Simulation summary

Crystal & Space group & Method & Net spin moment (with spin-orbit coupling) [μB per formula unit] \\
\hline
BiSr$_{3}$O$_{6}$ & P2$_{1}$/c, No. 14 & r²SCAN & 1.00 \\
ThSc4Mg3 & P4/mmm & r²SCAN & 0.15 \\
Cr$_{4}$WTa & F$\bar{4}$3m, No. 216 & r²SCAN & 0.00 \\
Cs2TlPu3O12 & C2/m & r²SCAN & 4.63 \\
Ba6PtSb2N & P21/c & r2SCAN+rVV10 & 0.90 \\
Pb$_{3}$NiLa$_{5}$ & P6$_{3}$/mcm, No. 193 & r²SCAN & 0.48 \\
GaIrHf & P$\bar{6}$2m, No. 189 & r²SCAN & 0.05 \\
Ni12AlSn3 & P4/mmm & r²SCAN & 1.11 \\
Sr$_{8}$SbP$_{4}$ & C2/m, No. 12 & r2SCAN+rVV10 & 0.95 \\
Pu$_{3}$ScK$_{4}$O$_{12}$ & I4/m, No. 87 & r2SCAN+U & 0.90 \\
RbPtOsO6 & Imma & r²SCAN & 0.65 \\
ZnAuLa$_{2}$Ge$_{2}$ & Pmm2, No. 25 & r²SCAN & 0.15 \\